Computed values

CaLaAsS [R3m] by HSE06 -> unit cell volume (hexagonal axes, Z = 3) 322.0 Å³